When SnGe8Si (Cm) is calculated with PBEsol, the unit cell volume (20 atoms) is 471.1 Å³ and the volume per atom is 23.56 Å³. We ran PBEsol on TaNbAsP (Imm2) and found that its unit cell volume is 130.4 Å³ and its number of formula units Z is 2.